First-principles data

Br6InSeTl in No. 82 by PBEsol => E_f -0.6 eV per atom
podlesnoite (BaC2Ca2F2O6), V_{O} center, 16h position, fractional coordinates 0.2, 0.16, 0.13 by r²SCAN with HSE06 band edges (remark: further charges may be stable) => (+2/+1) double donor level above the valence band 1.78 eV, (+2/+1) double donor level below the conduction band 5.00 eV, (+1/0) donor level above the valence band 2.63 eV, donor ionization energy (+1/0) 4.15 eV
In on top of AlGaN2(000-1) by r²SCAN with HSE06 band edges (remark: this method failed its lab check) => n-type SBH 2.54 eV, p-type SBH 1.65 eV
SiTa2Ti in No. 63 by r2SCAN => Drude plasma frequency 2.83 eV, √⟨v_F²⟩ 3.02 ×10⁵ m/s, product of electrical resistivity ρ and carrier mean free path λ 20.6 ×10⁻¹⁶ Ω m², minimum plasma energy ħω_p 2.45 eV, ω_p,max 3.15 eV, ρλ along the most favorable axis 18.4 ×10⁻¹⁶ Ω m²
AlGaSn2Sr3 in No. 44 by r2SCAN => R at λ = 450 nm 48 %, R at λ = 550 nm 46 %, R at λ = 633 nm 43 %, R at λ = 650 nm 43 %
Rh4SrY in No. 216 by r2SCAN => wavelength of the dip in reflectivity 470 nm, reflectivity at the dip wavelength 50 %
BaGa2O8Si2 in No. 15, Cr_{Ga} center, 8f site, fractional coordinates 0.13, 0.43, 0.89 by r²SCAN with HSE06 band edges => E_ZPL (hole capture, initial charge 0) 3.32 eV, relaxation energy for hole capture in charge state 0 1.54 eV, average vibrational quantum for hole capture by a center of charge 0 82 meV, lower bound to the Huang-Rhys S factor for hole capture at a centre in charge state 0 18.7, classical barrier ΔE_b for non-radiative hole capture in the 0 charge state 0.52 eV, luminescence band maximum for radiative capture of a hole by the defect with charge 0 1.78 eV
ClNa2O6Sc in No. 148 by PBEsol => lowest optical-branch frequency at the BZ center (negative for an imaginary mode) 86.77 cm-1
AgAlO2(10-10) covered by GaAs(110) by r²SCAN+rVV10 => work of separation 0.70 J m⁻², minimum atom–atom distance between film and substrate 1.99 Å, interfacial dipole energy 0.63 eV
Cu3AsSe3S in Cm by r2SCAN => distance between the nearest copper and sulfur atoms 2.25 Å, distance between the nearest arsenic and sulfur atoms 2.32 Å, distance between the nearest copper and selenium atoms 2.39 Å
Bi2SbSe6Tl3 in No. 12 by r²SCAN+rVV10 => density-of-states mass of conduction electrons 0.11 mₑ, conduction-band effective DOS at 300 K 9.7e+17 cm⁻³, spacing of the two lowest CBs 1.11 eV, effective mass of holes 0.15 mₑ, hole density-of-states effective mass 0.13 mₑ, valence band effective density of states N_v at 300 K 1.2e+18 cm⁻³
amorphous Ta59Nb41 oxide by r²SCAN+rVV10 (remark: a learned potential made the glass) => Cahill-Pohl minimum thermal conductivity at 300 K 0.73 W/(m K), Cahill–Pohl κ_min in the high-temperature limit 0.78 W/(m K), compressional wave velocity 3.92 km/s, transverse sound velocity 2.22 km/s
Ca2Ni3Si4Zn in No. 115 by r2SCAN => bandwidth of hyperbolic dispersion 0.00 eV, mean ε2 over 800–2500 nm (interband only, no Drude term) 30
CuHf2Ni9 in No. 123 by r2SCAN => total spin moment (SOC included) 1.95 μB per formula unit
AsHNaRb in No. 156, using the CsNaAsH cell parameters by PBEsol (remark: doubtful) => ε_∞ (isotropic average) 5.620, mean long-wavelength refractive index 2.371
ClH2LuO2 in No. 11, mobile electrons by HSE06+SOC => S (900 K, doping 1e+18 cm⁻³) -646 uV/K, S (900 K, doping 1e+19 cm⁻³) -449 uV/K, S (900 K, doping 1e+20 cm⁻³) -257 uV/K, S (900 K, doping 1e+21 cm⁻³) -104 uV/K